| Compound | Space group | Functional | Result |
|---|---|---|---|
| anatase TiO2 | I41/amd | r2SCAN | volume of the conventional unit cell (Z = 4) 136.8 Å³; volume per atom 11.40 Å³ |
| Pd6ScTa | #123 | r2SCAN | unit-cell volume 123.8 Å³; number of formula units Z 1 |
| BaO6TaV | #7 | r2SCAN | unit cell volume 237.1 Å³; number of atoms in the cell 18 |
| NiO8Sr4Ta | #65 | r²SCAN+U | unit cell volume (Z = 2) 386.1 Å³ |
| Ta3NbC4 | C2/m | PET-OMat-S (machine-learned potential) | cell volume 180.4 Å³; number of atoms in the cell 16 |
| Nb4Ti | #69 | PET-MAD-S 1.6 (machine-learned potential) | unit cell volume 360.2 Å³; number of formula units Z 4 |
| rock-salt BrK | #225 | PBE | unit cell volume (Z = 4) 300.6 Å³; volume per atom 37.58 Å³ |
| rhombohedral Al4C3 | #166 | r²SCAN+rVV10 | volume of the unit cell (hexagonal axes, Z = 3) 239.8 Å³; volume per atom 11.42 Å³ |
| CsGe2Ir5Sc | #123 | r2SCAN | unit cell volume 183.2 Å³; number of formula units Z 1 |
| VAu2 | Cmcm | r²SCAN0 | volume of the unit cell 205.1 Å³; number of formula units Z 4 |
| CeCuOTe | #129 | r2SCAN | cell volume 159.6 Å³; number of atoms in the cell 8 |
| As2CoY | #129 | r2SCAN | cell volume (8 atoms) 145.3 Å³; volume per atom 18.16 Å³ |
| Y6ThSe8 | Fm-3m | r2SCAN | unit-cell volume 1523 Å³; number of atoms in the cell 60; volume per atom 25.38 Å³ |
| Ca2PSb2 | #71 | HSE06 | unit cell volume 261.0 Å³; number of atoms in the cell 10 |
| MgS | F-43m | r2SCAN | unit cell volume 180.6 Å³; number of atoms in the cell 8; volume per atom 22.58 Å³ |
| GeMgN2 | #160 | r2SCAN | unit cell volume (hexagonal axes, Z = 3) 143.1 Å³ |